First-principles data

crystal  space group  theory  result
MgZnScAl3O8  R3m  SevenNet-l3i5 (machine-learned potential)  conventional cell volume (hexagonal axes, Z = 3) 435.7 Å³
BaSrZn2SiSn  No. 156  WC  conventional cell volume 158.7 Å³; number of formula units Z 1
Ta2SiGe  Pmc21  DFT-r2SCAN  conventional cell volume 127.1 Å³; number of formula units Z 2
SnSb2Se2Te2  No. 160  DFT (LDA)  conventional cell volume (hexagonal axes) 595.0 Å³; number of atoms in the cell 21
PX-phase PbTiO3  -  DFT-PBE  conventional cell volume (Z = 8) 611.5 Å³; volume per atom 15.29 Å³
Fe4O3F5  Cmcm  r2SCAN+U  conventional cell volume (48 atoms) 540.5 Å³
Ti2CN4  No. 164  PET-OMAD-S (machine-learned potential)  conventional cell volume (Z = 1) 72.25 Å³; volume per atom 10.32 Å³
Mg3Cd3SeTe5  No. 156  DFT-PBEsol  conventional cell volume (Z = 1) 391.1 Å³
NaPO3  No. 155  DFT-r2SCAN  conventional cell volume (hexagonal axes, 45 atoms) 603.5 Å³
Cs7Fe2F11  No. 65  r2SCAN+U  conventional cell volume 881.6 Å³; number of formula units Z 2
BN  No. 38  DFT-r2SCAN  conventional cell volume 95.52 Å³; number of atoms in the cell 12; volume per atom 7.960 Å³
melilite-type Sr2MgGe2O7  -  DFT-PBEsol  conventional cell volume 354.0 Å³; number of atoms in the cell 24
HoZnBiO  No. 129  DFT-r2SCAN  conventional cell volume (8 atoms) 160.4 Å³
ErZn5  No. 191  DFT-PBE  conventional cell volume 104.8 Å³; number of atoms in the cell 6; volume per atom 17.46 Å³
In3Ga2N4As  No. 160  DFT-PBEsol  conventional cell volume (hexagonal axes) 476.7 Å³; number of atoms in the cell 30; volume per atom 15.89 Å³
SrPdSb  No. 109  SevenNet-l3i5 (machine-learned potential)  conventional cell volume (12 atoms) 330.3 Å³; volume per atom 27.53 Å³
RbNaZn2P2  No. 164  r2SCANh  conventional cell volume 136.5 Å³; number of formula units Z 1
AlB2-type BaGa2  No. 191  DFT-HSE06  conventional cell volume (3 atoms) 87.73 Å³
B2NP  Pmm2  PBE+D3(BJ)  conventional cell volume 95.80 Å³; number of atoms in the cell 8
LaYCo  No. 11  DFT-r2SCAN  conventional cell volume 159.2 Å³; number of formula units Z 2
CaBr2Cl2  No. 2  optB88-vdW  conventional cell volume (Z = 2) 287.3 Å³
CoCu3Al4  No. 229  DFT-r2SCAN  conventional cell volume (16 atoms) 198.7 Å³; volume per atom 12.42 Å³
CaZnSi  No. 63  DFT-PBEsol  conventional cell volume (12 atoms) 244.4 Å³
CsCu5Se3  No. 51  DFT-HSE06  conventional cell volume (Z = 2) 385.2 Å³